Simulation summary

InCoAgF6 (space group P-31c) | r2SCAN+U | Cv(50 K): 54.9 J/(mol K) | Cv(100 K): 108.0 J/(mol K) | Cv(200 K): 171.0 J/(mol K) | Cv(298 K): 196.2 J/(mol K) | Cv(600 K): 216.9 J/(mol K) | Cv(1000 K): 221.4 J/(mol K)